Computed values

With r2SCAN, we obtain for SrZn2Sn2(010) surface (space group P2_1/m, monoclinic) (6.8 Å slab) an electron work function of 4.1 eV. Calculations on the (110) surface of LaCoC2 (space group Cc) (ending in La over C) with r2SCAN yield an electron work function of 2.2 eV. With r2SCAN+rVV10, we obtain for LiScAl2(111) surface (space group Fm-3m, cubic) an electron work function of 3.8 eV. With r2SCAN, we obtain for the (511) surface of Cu13Ga2 (space group C2/m) an electron work function of 4.9 eV. Calculations on Ba2Ag3In6(10-10) surface (space group P-62m, hexagonal) (14.9 Å slab) with HSE06 yield an electron work function of 3.0 eV. With r2SCAN, we obtain for AgCr2Te4(311) surface (space group Fd-3m, cubic) an electron work function of 5.1 eV. With PBEsol, we obtain for a slab model of the (110) surface of CeC2 (cerium dicarbide) (approximately 10 Å thick, with Sr on the outermost Ce sites) an electron work function of 2.4 eV. With r2SCAN, we obtain for BaSrAg2(100) surface (space group Amm2, orthorhombic) (top layer a half-occupied layer of SrAg, then BaAg) an electron work function of 2.9 eV.